Computed values

compound	space group	method	Weiss constant θ [K]
trigonal CsW3Cl9 (cesium tungsten chloride)	#147	r²SCAN+U+rVV10	-6410